DFT results

[r2SCAN meta-GGA] Mg2Ni3Al9 in C2/c: cell volume V = 834.4 Å³, number of formula units Z = 4
[DFT-LDA] ZrHfO4 in I-4m2: cell volume V (12 atoms) = 163.8 Å³, volume per atom = 13.65 Å³
[r2SCAN meta-GGA] Ge32PSe31 in Pm-3m, #221: cell volume V = 1405 Å³, number of formula units Z = 1
[r2SCAN meta-GGA] Cu3ZnSb2 in P-4m2, #115: cell volume V (Z = 1) = 101.3 Å³
[BLYP+D3] Na2MgZnSb2 in P-4m2, #115: cell volume V (6 atoms) = 157.3 Å³
[DFT (PBEsol)] BaMn2Sb2 in I4/mmm, #139 (remark: not the ground state): cell volume V = 247.1 Å³, number of formula units Z = 2, volume per atom = 24.71 Å³
[r2SCAN+U] Mn3O4F2 in C2/m: cell volume V = 369.0 Å³, number of atoms in the cell = 36, volume per atom = 10.25 Å³
[DFT (PBE)] TiS2 in C2/m: cell volume V (18 atoms) = 354.2 Å³